{"formula": "Sc3TcC4", "sg": "Immm", "xc": "r²SCAN with the coupling to phonons", "electronic specific heat coefficient γ calculated with r2SCAN [mJ/(mol K²)]": 5.73}
{"formula": "V3MoN4", "sg": "P-6m2", "xc": "r²SCAN with the coupling to phonons", "electronic specific heat coefficient γ calculated with r2SCAN [mJ/(mol K²)]": 5.93}
{"formula": "Pd6HgTe2", "sg": "I-4m2", "xc": "r²SCAN with the coupling to phonons", "electronic specific heat coefficient γ calculated with r2SCAN [mJ/(mol K²)]": 19.17}
{"formula": "TbCu4Hg", "sg": "F-43m", "xc": "r²SCAN with the coupling to phonons", "electronic specific heat coefficient γ calculated with r2SCAN [mJ/(mol K²)]": 8.19}
{"formula": "AuPb3", "sg": "I-42m", "xc": "r²SCAN with the coupling to phonons", "electronic specific heat coefficient γ calculated with r2SCAN [mJ/(mol K²)]": 9.85}
{"formula": "ZrNb7", "sg": "Im-3m", "xc": "r²SCAN with the coupling to phonons", "electronic specific heat coefficient γ calculated with r2SCAN [mJ/(mol K²)]": 79.47}
{"formula": "Cu2Ge", "sg": "Pnma", "xc": "r²SCAN with the coupling to phonons", "electronic specific heat coefficient γ calculated with r2SCAN [mJ/(mol K²)]": 3.28}
{"formula": "DyIr2Si2", "sg": "P4/nmm", "xc": "r²SCAN with the coupling to phonons", "electronic specific heat coefficient γ calculated with r2SCAN [mJ/(mol K²)]": 7.98}
{"formula": "TmGaAl", "sg": "P-6m2", "xc": "r²SCAN with the coupling to phonons", "electronic specific heat coefficient γ calculated with r2SCAN [mJ/(mol K²)]": 3.20}
{"formula": "MgZnGa2", "sg": "Pnma", "xc": "r²SCAN with the coupling to phonons", "electronic specific heat coefficient γ calculated with r2SCAN [mJ/(mol K²)]": 3.45}